Simulation summary

1. orthorhombic Co2Ir3Zn3 (Pmmm), 1/1 superlattice: PBEsol volume per atom 12.8 Å3/atom
2. orthorhombic CuRuMoW (Pmm2): OFR2 ΔEf 0.17 eV atom⁻¹
3. cubic MgNaSb (F-43m): MACE-MPA-0 (machine-learned potential) lowest zone-center optical phonon frequency (negative if imaginary) 179.5 cm⁻¹
4. Sr2MnCu3As4 (P-4m2): r2SCAN Vzz(Sr) 1.05 ×10²¹ V/m², Sr quadrupolar asymmetry parameter ηQ 0.04, abs(CQ) for Sr 7.72 MHz, max. NQR freq. (Sr) 1.29 MHz, Vzz(Mn) 0.42 ×10²¹ V/m², Mn quadrupolar asymmetry parameter ηQ 0.00